Computed values

Sn2BF6Br [No. 1] by r2SCAN+rVV10 → magnetic moment 0.00 μB/formula unit
MoIrK2O6 [No. 123] by r2SCAN (remark: another spin order may be lower) → magnetic moment 1.00 μB per formula unit
Co4Pt4Ge [No. 139] by LDA (remark: another spin order may be lower) → total magnetic moment 6.81 μB per formula unit
formic acid (CH2O2) [No. 33] by r2SCAN+rVV10 → net magnetic moment per f.u. 0.00 Bohr magnetons
Th2Au2Zn [P4/mbm] by r2SCAN → magnetic moment 0.00 μB per formula unit
HgLi2I4 [No. 82] by HSE06 → magnetic moment 0.00 μB/formula unit
Mn3VO8 [No. 47] by PBEsol (remark: another spin order may be lower) → magnetic moment per formula unit 3.55 μB
In4AsP3 [No. 186] by r2SCAN+rVV10 → total magnetic moment 0.00 μB per formula unit